{"compound": "Ba₂UOsO₈", "space_group": "P1̄", "system": "189Os Mössbauer spectrum", "method": "DFT (r2SCAN)", "Os IS (vs. 189Ir source) [mm/s]": -0.97}